DFT results

SnSiS<sub>4</sub> [I-4, no. 82] was studied in PET-OMat-S (machine-learned potential), where its unit cell volume equals 323.2 Å³, its number of formula units Z equals 2 and its volume per atom equals 26.94 Å³.

Mg<sub>2</sub>PbBiBr<sub>3</sub> [P4/mmm, no. 123] was studied in PET-OMat-S (machine-learned potential), where its unit cell volume (7 atoms) equals 223.3 Å³.

TiHfV<sub>2</sub>N<sub>4</sub> [P3m1, no. 156] was studied in optB88-vdW, where its unit cell volume equals 91.61 Å³ and its number of atoms in the cell equals 8.

Within SevenNet-0 (machine-learned potential), SrAu<sub>2</sub>Cd [R-3m, no. 166] is found to have a unit cell volume (hexagonal axes, 12 atoms) of 311.0 Å³.

Mo<sub>2</sub>RuNi [Pmm2, no. 25] was studied in hybrid DFT (HSE06), where its unit cell volume (4 atoms) equals 54.37 Å³.

Within rev-vdW-DF2, C10H10AuN2Se8 [P-1] (remark: doubtful: the cell isn't fully relaxed) is found to have a unit cell volume of 932.8 Å³, a number of formula units Z of 2 and a volume per atom of 15.05 Å³.

VCr<sub>3</sub>B<sub>8</sub> [P6/mmm, no. 191] was studied in DFT (PBEsol), where its unit cell volume (Z = 1) equals 89.74 Å³.

Pd<sub>3</sub>Pt<sub>9</sub>Al<sub>4</sub> [Amm2, no. 38] was studied in DFT (PBEsol), where its unit cell volume (Z = 2) equals 462.4 Å³.

Within r2SCAN+rVV10, Mg4MnN4F [I-4] is found to have a unit cell volume of 243.2 Å³ and a number of atoms in the cell of 20.

CsTlTaCl<sub>6</sub> [P3m1, no. 156] was studied in DFT (r2SCAN), where its unit cell volume equals 262.5 Å³ and its number of atoms in the cell equals 9.

BiScO3 [R-3] was studied in DFT (r2SCAN), where its unit cell volume (hexagonal axes) equals 484.8 Å³, its number of atoms in the cell equals 30 and its volume per atom equals 16.16 Å³.

Within DFT (r2SCAN), YSiF [P4/nmm, no. 129] is found to have a unit cell volume (Z = 2) of 107.1 Å³.